First-principles data

Task: estimate the r²SCAN+rVV10 result for NiCo2Te6 [P-31m].
Answer: N(EF) 0.39 per eV per atom

Q: What does r²SCAN give for TiV₅C₄ [C2/m]?
A: The inverse volume compressibility is 232 GPa.

Q: What does HSE give for Ni at the Al position in Al₂O₃ glass (remark: this method missed its lab check; a learned potential made the glass; only 3 of 6 sites gave a value; often inside a band)?
A: The standard deviation of the vertical -1 → -2 trap level above the valence band edge, taken over sites is 0.14 eV.

Q: What does BLYP give for magnesium gallium sulfide [C2/c]?
A: The enthalpy of formation is -0.95 eV/atom.

Task: estimate the r²SCAN with spin–orbit coupling result for holes in RbIn3Cr2O8(OH)6 [R-3m].
Answer: 300 K Seebeck coefficient when doped to 1e+18 carriers per cubic centimeter 579 μV K⁻¹, 300 K Seebeck coefficient when doped to 1e+19 carriers per cubic centimeter 381 μV K⁻¹, 300 K Seebeck coefficient when doped to 1e+20 carriers per cubic centimeter 186 μV K⁻¹ and 300 K Seebeck coefficient when doped to 1e+21 carriers per cubic centimeter 25 μV K⁻¹

Q: What does r²SCAN give for Pa(SO₄)₂F [P3̄m1]?
A: The basal-plane hole effective mass is 3.4 m_0 and the mh* (∥ c) is 14 m_0.

Q: What does r²SCAN give for the (100) face of ReAl₁₂ [Im3̄] (outermost layer 4 Al, subsurface ReAl₄)?
A: The Δz of surface Al (positive away from the slab center) is -0.16 angstrom.

Task: estimate the HSE06+D3(BJ) result for SbNTe [P2₁/c] (biaxially strained by +2% in the (001) plane) (remark: doubtful: the result may have an error that comes from the set-up or the analysis).
Answer: lowest optical phonon frequency at Γ (imaginary shown as negative) -36.53 cm⁻¹

Q: What does r²SCAN+U give for the (010) face of BaNd₂NiO₅ [Immm] (outermost layer 2 O, subsurface BaNd₂NiO)?
A: The E_surf is 0.89 J/m^2.

Task: estimate the r²SCAN result for V₄Co₅As₅ [I4̄].
Answer: E_hull 0.0 meV/atom, E_coh 4.49 eV/atom and mass per unit volume 7.24 g/cc

Task: estimate the GGA-PBEsol result for K₂LiScBr₆ [I4/m] (+1.5% biaxial strain in (001), no Poisson relaxation).
Answer: computed minimum direct band gap 3.111 eV

Task: estimate the r²SCAN result for HfTa₅B₄ [P4/m].
Answer: main component Vzz of the EFG tensor at Hf 7.18 ×10²¹ V/m², η of the EFG at Hf 0.00, Hf NQCC (absolute value) 585 MHz, maximum hafnium nuclear quadrupole resonance (NQR) frequency 125 MHz, main component Vzz of the EFG tensor at B 0.19 ×10²¹ V/m² and η of the EFG at B 0.94

Task: estimate the r²SCAN result for Ba₃Al₂WO₉ [P3̄m1].
Answer: mass per unit volume 7.088 g/cc, average nearest-neighbor distance 2.086 angstrom, cell length a 5.589 angstrom, c-axis length 6.875 angstrom and average nearest-neighbor distance at the 6-coordinate Al site 2.004 angstrom

Task: estimate the r²SCAN result for Sc₃CoCu₂ [Cmmm].
Answer: near-Fermi-level density of states (DOS, window half-width ≈ 0.4 eV) 0.622 states/eV per atom, spin polarisation in the vicinity of the Fermi level 0.74 % and highest spin magnetic moment among all atomic sites 1.068 Bohr magnetons

Q: What does r²SCAN+rVV10 give for ZnMnIn₄S₈ [Cm]?
A: The maximum sphere-projected spin moment is 4.33 Bohr magnetons.

Task: estimate the r²SCAN result for Zr2Ti3Nb2 [C2/m].
Answer: average Bader volume of Zr 18.9 Å3, average Bader volume of Ti 14.7 Å3 and average Bader volume of Nb 26.2 Å3

Task: estimate the r²SCAN+U result for AlV₃O₆F₂ [Pmm2] (remark: the magnetic order is undecided).
Answer: magnetic moment 0.33 μ_B/atom

Q: What does rVV10 give for lanthanum(III) bromide [R3̄]?
A: The single-crystal elastic constant C13 is 4.84 GPa, the single-crystal elastic constant C33 is 16.17 GPa, the single-crystal elastic constant C44 is 4.15 GPa and the Voigt-Reuss-Hill Poisson ratio ν_VRH is 0.367.

Q: What does r²SCAN+rVV10 give for Ag₂MgAlSe₄ [I4̄]?
A: The real part ε1 of the complex permittivity for 633 nm light is 3.7 and the imaginary relative permittivity (2nk) at 633 nm is 1.3.

Q: What does vdW-DF give for TiIrZn₂ [F4̄3m]?
A: The volume is 15.1 Å3/atom.

Task: estimate the r²SCAN+rVV10 result for zirconium trisulphide [P2₁/m].
Answer: mass per unit volume 3.72 g/cc, energy above the lowest-energy combination of other phases -93 meV/atom and E_coh 5.22 eV/atom
Experiment gives it a density of 3.82 g/cm³.

Q: What does HSE give for Sr₃Mn₂MoO₉ [P3̄m1]?
A: The computed Eg (one spin channel) is 3.02 eV.

Q: What does r²SCAN give for FeNi₂Al₃ [P4/mmm]?
A: The Fe 3d contribution to N(EF) in states per eV per Fe atom is 0.80, the Ni 3d contribution to N(EF) in states per eV per Ni atom is 0.36 and the Al 3p contribution to N(EF) in states per eV per Al atom is 0.17.

Q: What does r²SCAN+rVV10 give for C₆H₁₀N₁₈O₂ [P1̄]?
A: The average Bader volume of C is 6.7 Å3, the average Bader volume of H is 2.5 Å3, the average Bader volume of O is 15.6 Å3 and the average Bader volume of N is 13.0 Å3.

Q: What does r²SCAN give for hexagonal gadolinium(III) chloride?
A: The main component Vzz of the EFG tensor at Gd is -7.02 ×10²¹ V/m², the η of the EFG at Gd is 0.00, the Gd NQCC (absolute value) is 216 MHz, the maximum gadolinium nuclear quadrupole resonance (NQR) frequency is 108 MHz, the main component Vzz of the EFG tensor at Cl is -5.40 ×10²¹ V/m² and the η of the EFG at Cl is 0.40.

Q: What does r²SCAN give for Y₃Mg₃PtZn₂ [P6̄2m]?
A: The single-crystal elastic constant C11 is 94.4 GPa, the single-crystal elastic constant C12 is 45.5 GPa, the single-crystal elastic constant C13 is 58.0 GPa, the single-crystal elastic constant C33 is 81.4 GPa and the single-crystal elastic constant C44 is 43.1 GPa.

Task: estimate the r²SCAN result for boralsilite (Al₁₆Si₂B₆O₃₇).
Answer: modulus of rigidity (G) 97.2 GPa, Young's modulus 245 GPa, Poisson ratio (ν) 0.26, mass per unit volume 3.07 g/cc, inverse volume compressibility 165 GPa and universal anisotropy factor AU 0.30

Q: What does r²SCAN+rVV10 give for Cs₂PdAt₆ [Fm3̄m]?
A: The average Bader volume of Cs is 37.9 Å3, the average Bader volume of Pd is 18.0 Å3 and the average Bader volume of At is 47.8 Å3.

Task: estimate the r²SCAN with spin–orbit coupling result for BaCu₂SiS₄ [I222].
Answer: intrinsic Seebeck coefficient at 900 K -194 μV K⁻¹

Q: What does r²SCAN+rVV10 give for palmierite-type Ba₃P₂O₈(0001) covered by hexagonal Ti₂AlC(0001)?
A: The minimum atom–atom distance between film and substrate is 2.10 angstrom and the dipole potential step across the interface is 5.72 eV.

Task: estimate the HSE06 with spin–orbit coupling result for the interface of InP with ZnₓMg₁₋ₓSe (x = 0.1875), pseudomorphic on InP(110).
Answer: valence band offset (InP relative to Zn₀.₁₈₇₅Mg₀.₈₁₂₅Se) 1.20 eV, computed band gap of InP 1.38 eV and computed band gap of Zn₀.₁₈₇₅Mg₀.₈₁₂₅Se 3.21 eV

Q: What does PBEsol+DMFT give for Rh₂AgGe [P4/mmm] (P4/mmm ordered phase, 33% dissimilar pairs)?
A: The largest persistent d-electron local moment in the paramagnet is 0.086 Bohr magnetons, the max. d-shell μ_inst is 1.176 Bohr magnetons and the mass enhancement m*/m is 1.156.